Simulation summary

Formula  Space group  Theory  Remark  Result  experimental value
amorphous Al67Sc33 oxide  -  r2SCAN+rVV10  a learned potential made the glass  S_vib(300 K) 1.73 k_B per atom; vibrational zero-point energy 84.2 meV atom⁻¹  -
zinc monoxide (ZnO)  No. 216  DFT-LDA  -  isotropically averaged linear thermal expansion coefficient (TEC) at 300 K 2.584 ×10⁻⁶ K⁻¹; mean Gruneisen parameter ⟨γ⟩ (300 K) 0.438; isobaric heat capacity at 300 K 39.50 J/(mol K); entropy (298.15 K) 43.72 J/(mol K)  ZnO (P63mc): Grüneisen parameter = 0.81, heat capacity = 41.06 J/(mol K) (298 K), standard entropy = 43.64 J/(mol K) (single crystal, 298.15 K, calorimetry); ZnO (zincite, P63mc): linear thermal expansion coefficient = 4 10⁻⁶/K